Calculations on CuSeO3 [P2_1/c] with r²SCAN+rVV10 yield a single-axis rms displacement u_rms (Cu, 298 K) of 0.095 angstrom, a single-axis rms displacement u_rms (Se, 298 K) of 0.085 angstrom and a single-axis rms displacement u_rms (O, 298 K) of 0.105 angstrom. Calculations on TaIrSr2O6 [Fm-3m] with r2SCAN yield a B/G of 2.32, a longitudinal sound velocity of 6.08 km/s, a shear sound velocity of 3.18 km/s, a mean sound velocity vm of 3.56 km/s, a Debye temperature of 454 K and a minimum lattice thermal conductivity κ_min of 1.3 W/m-K. Calculations on Fe2O5Te [P2_1/c] with r²SCAN+U yield a number of 2p electrons per oxygen atom in filled states of 5.1 and a DOS-weighted average of E − E_VBM over occupied O 2p states of -2.93 eV. Calculations on CsCrAs2O8 [C2/m] with r²SCAN+U yield a m*h,b of 1.5 m0, a hole mass 3° off the a-axis of 12 m0 and an effective hole mass along a direction tilted 3° from the normal to the a–b plane of 39 m0. Calculations on CdGa4Sb4Se [R3m] with r2SCAN yield a crystallographic density Dx of 5.51 g/cm^3, an energy relative to competing phases of 7 meV per atom and a cohesive energy Ec of 2.85 eV per atom. With r²SCAN+U+rVV10, we obtain for SnNiF4 [C2] a m*h,b of 0.73 m0, a c-axis hole effective mass of 1.9 m0 and a hole effective mass perpendicular to the bc plane of 34 m0. Calculations on GaSnSbSe5 [P3m1] with r²SCAN+rVV10 yield an atomic volume of 26 A^3/atom. Calculations on Ba2AgAu3Sn4 [P-4m2] with r2SCAN yield a minimum Au–Sn interatomic distance of 2.76 angstrom, a minimum Ag–Sn interatomic distance of 2.81 angstrom and a minimum Ba–Sn interatomic distance of 3.66 angstrom.